First-principles data

formula  symmetry  functional  result
Pd₉Mn₂Te  No. 123  r2SCAN  manganese 3d density of states at the Fermi energy per eV per manganese atom 0.19; palladium 4d density of states at the Fermi energy per eV per palladium atom 0.72; tellurium 5s density of states at the Fermi energy per eV per tellurium atom 0.039; tellurium 5p density of states at the Fermi energy per eV per tellurium atom 0.71
ZnPdNiHf  No. 119  r2SCAN  hafnium 5d density of states at the Fermi energy per eV per hafnium atom 0.29; nickel 3d density of states at the Fermi energy per eV per nickel atom 0.44; palladium 4d density of states at the Fermi energy per eV per palladium atom 0.19; zinc 3d density of states at the Fermi energy per eV per zinc atom 0.004
Hf₅Ge₃P  No. 193  r2SCAN  hafnium 5d density of states at the Fermi energy per eV per hafnium atom 0.50; germanium 4s density of states at the Fermi energy per eV per germanium atom 0.005; germanium 4p density of states at the Fermi energy per eV per germanium atom 0.082; phosphorus 3p density of states at the Fermi energy per eV per phosphorus atom 0.17
Pb₅Sc₆  No. 72  r2SCAN  scandium 3d density of states at the Fermi energy per eV per scandium atom 0.81; lead 6s density of states at the Fermi energy per eV per lead atom 0.014; lead 6p density of states at the Fermi energy per eV per lead atom 0.32
Ag₂Pd₃Se₂  No. 12  r2SCAN  palladium 4d density of states at the Fermi energy per eV per palladium atom 0.38; silver 4d density of states at the Fermi energy per eV per silver atom 0.054; selenium 4p density of states at the Fermi energy per eV per selenium atom 0.51
Pt₅Pu  No. 216  r2SCAN  plutonium 6d density of states at the Fermi energy per eV per plutonium atom 0.45; plutonium 5f density of states at the Fermi energy per eV per plutonium atom 1.27; platinum 5d density of states at the Fermi energy per eV per platinum atom 0.56
Mn₈TaHf₃  No. 1  r2SCAN  hafnium 5d density of states at the Fermi energy per eV per hafnium atom 0.63; tantalum 5d density of states at the Fermi energy per eV per tantalum atom 0.81; manganese 3d density of states at the Fermi energy per eV per manganese atom 0.52
InZn₃Ca₃  No. 12  r2SCAN  calcium 3d density of states at the Fermi energy per eV per calcium atom 0.65; zinc 3d density of states at the Fermi energy per eV per zinc atom 0.007; indium 5s density of states at the Fermi energy per eV per indium atom 0.027; indium 5p density of states at the Fermi energy per eV per indium atom 0.59
Ca4Cu3Ag  Pmm2  r2SCAN  calcium 3d density of states at the Fermi energy per eV per calcium atom 0.50; copper 3d density of states at the Fermi energy per eV per copper atom 0.055; silver 4d density of states at the Fermi energy per eV per silver atom 0.031
Pt₅SrAs₂  No. 71  r2SCAN  strontium 4d density of states at the Fermi energy per eV per strontium atom 0.26; platinum 5d density of states at the Fermi energy per eV per platinum atom 0.66; arsenic 4s density of states at the Fermi energy per eV per arsenic atom 0.051; arsenic 4p density of states at the Fermi energy per eV per arsenic atom 0.55
Mo₃W₂Nb₂  No. 12  r2SCAN  niobium 4d density of states at the Fermi energy per eV per niobium atom 0.38; tungsten 5d density of states at the Fermi energy per eV per tungsten atom 0.34; molybdenum 4d density of states at the Fermi energy per eV per molybdenum atom 0.39
Mg₇Sr₃Ge₄  No. 12  r2SCAN  strontium 4d density of states at the Fermi energy per eV per strontium atom 0.35; germanium 4s density of states at the Fermi energy per eV per germanium atom 0.022; germanium 4p density of states at the Fermi energy per eV per germanium atom 0.37
PtZr₃N  No. 63  r2SCAN  zirconium 4d density of states at the Fermi energy per eV per zirconium atom 0.61; platinum 5d density of states at the Fermi energy per eV per platinum atom 0.24; nitrogen 2p density of states at the Fermi energy per eV per nitrogen atom 0.061
Pd4Ag4Au5  I4/m  r2SCAN  palladium 4d density of states at the Fermi energy per eV per palladium atom 0.38; silver 4d density of states at the Fermi energy per eV per silver atom 0.054; gold 5d density of states at the Fermi energy per eV per gold atom 0.065
Sn₂PdMg₂  No. 141  r2SCAN  palladium 4d density of states at the Fermi energy per eV per palladium atom 0.060; tin 5s density of states at the Fermi energy per eV per tin atom 0.051; tin 5p density of states at the Fermi energy per eV per tin atom 0.25
IrRh₄Ca₂B₄  No. 69  r2SCAN  calcium 3d density of states at the Fermi energy per eV per calcium atom 0.14; rhodium 4d density of states at the Fermi energy per eV per rhodium atom 0.37; iridium 5d density of states at the Fermi energy per eV per iridium atom 0.31; boron 2p density of states at the Fermi energy per eV per boron atom 0.35
Cu₂IrNiSc₄  No. 166  r2SCAN  scandium 3d density of states at the Fermi energy per eV per scandium atom 0.57; nickel 3d density of states at the Fermi energy per eV per nickel atom 0.45; iridium 5d density of states at the Fermi energy per eV per iridium atom 0.18; copper 3d density of states at the Fermi energy per eV per copper atom 0.11
HfNb11  Cmmm  r2SCAN  hafnium 5d density of states at the Fermi energy per eV per hafnium atom 1.27; niobium 4d density of states at the Fermi energy per eV per niobium atom 1.19
Ba5Al5Pb  P-6m2  r2SCAN  barium 5d density of states at the Fermi energy per eV per barium atom 0.28; aluminum 3p density of states at the Fermi energy per eV per aluminum atom 0.31; lead 6s density of states at the Fermi energy per eV per lead atom 0.003; lead 6p density of states at the Fermi energy per eV per lead atom 0.34
Hf₅N₄  No. 166  r2SCAN  hafnium 5d density of states at the Fermi energy per eV per hafnium atom 0.66; nitrogen 2p density of states at the Fermi energy per eV per nitrogen atom 0.12
Sr2MgSbO6  R-3  r2SCAN  strontium 4d density of states at the Fermi energy per eV per strontium atom 0.044; antimony 5s density of states at the Fermi energy per eV per antimony atom 0.001; antimony 5p density of states at the Fermi energy per eV per antimony atom 0.008; oxygen 2p density of states at the Fermi energy per eV per oxygen atom 0.69
Hf₃Se  No. 82  r2SCAN  hafnium 5d density of states at the Fermi energy per eV per hafnium atom 0.69; selenium 4p density of states at the Fermi energy per eV per selenium atom 0.079
Ir₂Ca₈Sr  No. 12  r2SCAN  strontium 4d density of states at the Fermi energy per eV per strontium atom 1.08; calcium 3d density of states at the Fermi energy per eV per calcium atom 0.44; iridium 5d density of states at the Fermi energy per eV per iridium atom 0.21
Al₆PdSr  No. 123  r2SCAN  strontium 4d density of states at the Fermi energy per eV per strontium atom 0.28; palladium 4d density of states at the Fermi energy per eV per palladium atom 0.060; aluminum 3p density of states at the Fermi energy per eV per aluminum atom 0.23